Simulation summary

Sr3PbSn2O9 (space group P-3m1)
functional: r²SCAN
unit cell volume (Z = 1): 210.1 Å³

Heusler Rh2CuSn
functional: mBEEF
unit cell volume (16 atoms): 230.0 Å³

monoclinic In3PAsSb (space group Pm, No. 6)
functional: GGA-PBE
unit cell volume (12 atoms): 368.5 Å³

tetragonal BaSrHfTiO6 (space group P4/nmm, No. 129)
functional: SevenNet-0 (machine-learned potential)
unit cell volume (20 atoms): 273.4 Å³

LaYMn2Os2P4 (space group C222)
functional: HSE
unit cell volume (Z = 2): 313.1 Å³

rhombohedral TiIn3O6 (space group R3, No. 146)
functional: SevenNet-0 (machine-learned potential)
unit cell volume (hexagonal axes): 382.9 Å³
number of atoms in the cell: 30

tetragonal Mo5B2Si (space group I4/mcm, No. 140)
functional: SevenNet-l3i5 (machine-learned potential)
unit cell volume: 408.6 Å³
number of atoms in the cell: 32

trigonal LiTi2S4 (space group P-3m1, No. 164)
functional: r²SCAN
unit cell volume: 123.8 Å³
number of formula units Z: 1

zinc-blende ZnSe
functional: LDA
unit cell volume: 177.8 Å³
number of atoms in the cell: 8

Mo(OH)3 (space group P-6)
functional: r2SCAN+rVV10
unit cell volume (Z = 2): 143.8 Å³
volume per atom: 10.27 Å³

orthorhombic SnAl3 (space group Cmmm, No. 65)
functional: PET-OMat-S (machine-learned potential)
unit cell volume: 158.6 Å³
number of formula units Z: 2
volume per atom: 19.82 Å³

C8H10Cu2I3NO2 (space group P-1)
functional: r2SCAN+rVV10
unit cell volume: 697.8 Å³
number of formula units Z: 2

monoclinic As4Te3S3 (space group Cm, No. 8)
functional: MACE-MPA-0+D3(BJ) (machine-learned potential)
unit cell volume: 507.8 Å³
number of formula units Z: 2

tetragonal Ca2YCr3O8 (space group P4/mmm, No. 123)
functional: PBE+U
unit cell volume: 174.2 Å³
number of formula units Z: 1
volume per atom: 12.44 Å³

cubic gold monobromide (space group F-43m, No. 216)
functional: GGA-PBEsol
unit cell volume: 226.8 Å³
number of atoms in the cell: 8

orthorhombic LGSe (space group Pna2_1, No. 33)
functional: B3LYP
unit cell volume (Z = 4): 391.4 Å³

trigonal BaSm2O3 (space group P-3m1, No. 164)
functional: MACE-MPA-0 (machine-learned potential)
unit cell volume: 101.8 Å³
number of formula units Z: 1

CuAu-ordered Ga2PAs (space group P-4m2, No. 115)
functional: r2SCAN+D3(BJ)
unit cell volume: 84.63 Å³
number of atoms in the cell: 4

YCr(PO4)2 (space group P-3m1)
functional: r2SCAN+U
unit cell volume (Z = 1): 142.4 Å³
volume per atom: 11.87 Å³

trigonal HfMoN2 (space group P-3m1, No. 164)
functional: GGA-PBEsol
unit cell volume (4 atoms): 42.81 Å³

monoclinic nitrogen dioxide (space group P2_1/c, No. 14)
functional: PET-MAD-S 1.6+D3(BJ) (machine-learned potential)
unit cell volume: 154.2 Å³
number of atoms in the cell: 12

rhombohedral RbSbTe2 (space group R-3m, No. 166)
functional: r²SCAN
unit cell volume (hexagonal axes, 12 atoms): 452.8 Å³

MnCoSeTe (space group P3m1)
functional: MACE-MPA-0 (machine-learned potential)
unit cell volume (Z = 1): 74.62 Å³

LaYMn2Ru2P4 (space group C222)
functional: LDA
unit cell volume (Z = 2): 300.8 Å³
volume per atom: 15.04 Å³

Sr3Zr2O7 (space group Ccce)
functional: r²SCAN
unit cell volume: 709.0 Å³
number of atoms in the cell: 48

GeBN2Cl (space group P1)
functional: r2SCAN+rVV10
unit cell volume (50 atoms): 859.5 Å³

trigonal ZrPt3S4Se4 (space group P3m1, No. 156)
functional: r2SCAN+D3(BJ)
unit cell volume (12 atoms): 255.4 Å³
volume per atom: 21.28 Å³

rhombohedral iron trifluoride (space group R-3c, No. 167)
functional: r²SCAN
unit cell volume (hexagonal axes): 308.2 Å³
number of atoms in the cell: 24
volume per atom: 12.84 Å³

SnMoSe4 (space group P2/m)
functional: rev-vdW-DF2
unit cell volume: 140.9 Å³
number of atoms in the cell: 6

orthorhombic Si3Ge2C3 (space group Fmm2, No. 42)
functional: SCAN
unit cell volume (Z = 4): 424.3 Å³

BaMg2Bi2 (space group P-3m1)
functional: rev-vdW-DF2
unit cell volume: 178.5 Å³
number of atoms in the cell: 5
volume per atom: 35.70 Å³

tetragonal TiGeO4 (space group P-42_1m, No. 113)
functional: SevenNet-l3i5 (machine-learned potential)
unit cell volume: 122.7 Å³
number of formula units Z: 2